DFT results

At the PBEsol level, magnesium orthostannate (Mg2SnO4) [Cmc21] shows an average electron effective mass of 0.29 mₑ.
According to r²SCAN, LiTaIrAl [F-43m] has an average electron effective mass of 0.33 mₑ.
According to r²SCAN, LiThNS [P4/nmm] has an average electron effective mass of 0.63 mₑ.
At the r²SCAN+U+rVV10 level, FeCl2 [C2/m] shows an average electron effective mass of 2.20 mₑ.
At the r²SCAN+U+rVV10 level, Rb3PbMn2Br9 [P-3m1] shows an average electron effective mass of 0.39 mₑ.
At the AM05 level, Ag3TaSe4 [P-43m] shows an average electron effective mass of 0.48 mₑ.
According to r²SCAN, Cs2AuCuTe2 [C2/m] has an average electron effective mass of 0.35 mₑ.
At the r²SCAN+rVV10 level, K3Ce2ScS6 [C2/m] shows an average electron effective mass of 0.99 mₑ.
At the r²SCAN+rVV10 level, In4S3 [Pnnm] shows an average electron effective mass of 0.23 mₑ.
According to r²SCAN, ordered CaTiGe0.25Si0.75O5 [P1] has an average electron effective mass of 2.00 mₑ.
At the rMS-RPBEl level, MoH3F3 [R3m] (pressure: 4 GPa) shows an average electron effective mass of 3.01 mₑ.
According to PBEsol, Cs2SnO2 [P-1] has an average electron effective mass of 0.79 mₑ.
At the r²SCAN+D3(BJ) level, SrAgBiSe3 [P21/m] shows an average electron effective mass of 0.28 mₑ.
According to r²SCAN, barium metatantalate (BaTa2O6) [Pmma] has an average electron effective mass of 0.67 mₑ.
According to LDA, Sb2S2Se [R-3m] has an average electron effective mass of 0.18 mₑ.
According to r²SCAN, Sn2Cd3S3Se2 [Imm2] has an average electron effective mass of 0.32 mₑ.
According to r²SCAN+rVV10, Ta6O13(TeO3)2 [P63/m] has an average electron effective mass of 2.20 mₑ.
At the r²SCAN+rVV10 level, BaLaCuTeSe2 [Cmcm] shows an average electron effective mass of 0.65 mₑ.
According to r²SCAN, NaZn2BO4 [I-42m] has an average electron effective mass of 0.37 mₑ.
According to HISS, Fr2Na3Cl5 [C2/m] has an average electron effective mass of 0.38 mₑ.
At the r²SCAN level, In2PbMnCl6 [R-3] shows an average electron effective mass of 0.69 mₑ.
According to PBEsol+U, ordered CoPSe0.5S0.5 [P21] has an average electron effective mass of 2.55 mₑ.
According to r²SCAN+rVV10, Cs2RbScBr6 [Pmmn] has an average electron effective mass of 4.60 mₑ.
According to BEEF-vdW, La2ZnO4 [I4/mmm] has an average electron effective mass of 0.31 mₑ.